Simulation summary

According to r²SCAN+rVV10, orpiment (diarsenic trisulfide) (As2S3) has an isochoric heat capacity C_V at T = 50 K of 34.0 J/(mol K), an isochoric heat capacity C_V at T = 100 K of 67.0 J/(mol K), an isochoric heat capacity C_V at T = 200 K of 100.5 J/(mol K), an isochoric heat capacity C_V at T = 298 K of 112.5 J/(mol K), an isochoric heat capacity C_V at T = 600 K of 121.5 J/(mol K) and an isochoric heat capacity C_V at T = 1000 K of 123.5 J/(mol K). Measurements on As2S3 (P21/c) find a heat capacity of 116.3 J/(mol K) (orpiment, 298 K).
According to PET-OMAD-S (machine-learned potential), tetragonal Ti3Al (trititanium aluminide) in I4/mmm has a lowest optical phonon frequency at Γ (imaginary shown as negative) of 190.9 1/cm, an average linear CTE at 300 K of 10.36 ppm/°C, a Grüneisen parameter at 300 K of 1.409, a heat capacity C_p at 300 K of 92.28 J/(mol K) and an entropy S at T = 298.15 K of 107.36 J/(mol K). In the lab, Ti3Al (D0_19, P63/mmc) shows a linear thermal expansion coefficient of 12 10⁻⁶/K.
At the r²SCAN+rVV10 level, tetragonal Ag2MgAlTe4 in I-4 shows a convex hull distance ΔE_hull of 80 meV/atom, an atomisation energy per atom of 3.14 eV atom⁻¹, an electronic DOS g(E_F) of 0.86 per eV per atom, a bare electronic specific heat coefficient γ of 16.32 mJ/(mol K²), a crystal density of 5.17 g/cm^3 and a SOC-corrected formation energy of -0.397 eV atom⁻¹.
According to PET-MAD, harmonic, at constant volume, on a structure that the potential relaxed and DFT didn't, rhombohedral Zn3WO6 in R3 has a harmonic heat capacity at 298 K by a learned potential of 196 J/(mol K).
According to r²SCAN+DMFT at 600 K with a fixed double counting, tetragonal V2MnB2 in P4/mbm (double counting: fixed, bands: r2scan, kelvin: 600) has a smaller of the magnetic-ion shares of the valence and conduction band edge states in DMFT, taken as 0 when no gap exists or a wide band sets it of 0.00 % and an electronic heat capacity coefficient by DMFT of 8.5 mJ/(mol K²).
At the DFT (r2SCAN) level, monoclinic NaCd(CO3)2 in C2/c shows a convex hull distance ΔE_hull of 82 meV/atom, an atomisation energy per atom of 4.89 eV atom⁻¹, an electronic DOS g(E_F) of 0.31 per eV per atom, a bare electronic specific heat coefficient γ of 7.3 mJ/(mol K²) and a crystal density of 3.47 g/cm^3.
At the DFT (r2SCAN) level, monoclinic BaCuP2 in P2/m shows a convex hull distance ΔE_hull of 103 meV/atom, an atomisation energy per atom of 3.87 eV atom⁻¹, an electronic DOS g(E_F) of 0.25 per eV per atom, a bare electronic specific heat coefficient γ of 2.32 mJ/(mol K²) and a crystal density of 4.64 g/cm^3.
At the DFT (r2SCAN) level, YInSi2O7 in C2 shows an average linear CTE at 300 K of 1.881 ppm/°C, a Grüneisen parameter at 300 K of 0.373, a heat capacity C_p at 300 K of 186.8 J/(mol K) and an entropy S at T = 298.15 K of 181.5 J/(mol K).